Crystal; Symmetry; System; Method; Acceptor energy level EA measured from the top of the valence band [eV]; Depth of the defect's deepest level from the nearer band edge [eV]
Ba₂IrTaO₆; Fm-3m; K incorporated on the Ba sublattice (KBa); r2SCAN, against HSE06's band edges; 0.34; 0.34